Calculated properties

When monoclinic In3BAs2Sb2 (space group Cm) is calculated with r²SCAN, the conventional cell volume (16 atoms) is 434.2 Å³.